Computed values

formula & space group & method & remark & result \\
\hline
CaSnAsBr3 & P3m1 & r2SCAN+rVV10 & - & cell volume 192.2 Å³; number of formula units Z 1 \\
AgCu2S2O10 & C2/m & r2SCAN & doubtful: a label or description may not fit the structure that was computed & conventional cell volume (Z = 2) 359.9 Å³ \\
intermetallic Co2ZnSn4 & R-3m & PBEsol & - & unit cell volume (hexagonal axes) 393.0 Å³; number of atoms in the cell 21; volume per atom 18.72 Å³ \\
MoRuP & Pnma & r2SCAN & - & volume of the conventional unit cell (Z = 4) 161.9 Å³ \\
KRbTl2O2 & Cm & PBEsol & - & conventional cell volume (12 atoms) 289.5 Å³ \\
Rb4PBr & P-6m2 & PET-MAD-S 1.6 (machine-learned potential) & - & unit cell volume 226.0 Å³; number of formula units Z 1 \\
TlInTe2 & I-4m2 & r2SCAN+rVV10 & - & volume of the conventional unit cell 277.7 Å³; number of atoms in the cell 8 \\
InGa3As4 & P-43m & PET-OMat-S+D3(BJ) (machine-learned potential) & - & conventional cell volume 194.7 Å³; number of formula units Z 1 \\
Rb7Ni2F11 (rubidium nickel fluoride) & I4/mmm & r2SCAN+U & - & conventional cell volume 728.4 Å³; number of atoms in the cell 40; volume per atom 18.21 Å³ \\
Ba2Ga2AlSi & P-4m2 & HISS & - & volume of the unit cell 166.5 Å³; number of formula units Z 1; volume per atom 27.76 Å³ \\
Ag2InSe2S & Cc & r2SCAN & - & cell volume 626.2 Å³; number of formula units Z 4; volume per atom 26.09 Å³ \\
LiAgAl2S4 (lithium silver aluminum sulfide) & I-4 & optB88-vdW & - & unit-cell volume (16 atoms) 330.6 Å³; volume per atom 20.66 Å³ \\